| compound | space group | theory | result |
|---|---|---|---|
| Ba$_2$O$_6$PuTc | Fm$\bar{3}$m | DFT-r2SCAN | calculated smallest direct band-gap energy E$_g$,dir 1.12 eV |
| AlInNa$_2$Sn$_4$ | C2 | DFT-HSE06 | calculated smallest direct band-gap energy E$_g$,dir 0.93 eV |
| InO$_3$P | P$\bar{4}$2$_1$c | DFT-HSE06 | calculated smallest direct band-gap energy E$_g$,dir 2.98 eV; calculated band gap in the presence of spin-orbit coupling 2.86 eV |
| MnNpO$_6$Sr$_2$ | P2$_1$/c | DFT-HSE06 | calculated smallest direct band-gap energy E$_g$,dir 2.33 eV |